{"formula": "K₂CoP₄O₁₂", "sg": "Cc", "xc": "r2SCAN+U", "formation enthalpy [eV atom⁻¹]": -2.4}
{"formula": "monoclinic Sr₂CaWO₆", "case": "N-on-O substitution, 4e site (0.27, 0.73, 0.45)", "xc": "r2SCAN with HSE06 band edges", "remark": "further charges may be stable", "transition level ε(3+/2+) measured from the VBM [eV]": 0.78, "transition level ε(3+/2+) measured down from the CBM [eV]": 3.85, "transition level ε(2+/0) measured from the VBM [eV]": 1.96, "transition level ε(2+/0) measured down from the CBM [eV]": 2.67, "transition level ε(0/−) measured from the VBM [eV]": 1.96, "transition level ε(0/−) measured down from the CBM [eV]": 2.66}
{"formula": "Sn₅Se₆ (110) surface", "sg": "C2/m", "xc": "r2SCAN+rVV10", "surface ionization energy [eV]": 4.8}
{"formula": "RuIrF₆", "sg": "P312", "case": "300 K", "xc": "r2SCAN", "phonon frequency at which cumulative κ_lat reaches 50% of the total [cm^-1]": 64, "phonon frequency at which cumulative κ_lat reaches 90% of the total [cm^-1]": 120}